First-principles data

KRh(CN)2 [Amm2]
functional: HISS
band gap calculated with HISS: 1.39 eV
calculated HISS minimum direct gap minus fundamental gap: 0.22 eV